Calculations on WC-type ZrTe (10-10) on monoclinic ZrTe3 (001) with r2SCAN+rVV10 yield a work of separation of 0.360 J/m², a shortest distance across of 3.92 Å and a contact potential of -0.217 eV.
With r2SCAN+rVV10, we obtain for trigonal ZrS2 (0001) on tetragonal SnO (001) a work of separation of 0.25 J/m², a shortest distance across of 3.63 Å and an interface dipole of 1.18 eV.
Calculations on orthorhombic Na2S5 (110) on orthorhombic Ca2SnO4 (010) with r2SCAN+rVV10 yield a work of separation of 0.62 J/m², a shortest distance across of 2.21 Å and an interface dipole of 0.23 eV.
Calculations on body-centered cubic Li (100) on NaCl-type GdSb (100) with r2SCAN+rVV10 yield a work of separation of 1.09 J/m², a shortest distance across of 2.66 Å and a contact potential of -1.06 eV.